B2 CoAl (Pm-3m)
functional: DFT (r2SCAN)
unit cell volume (2 atoms): 22.46 Å³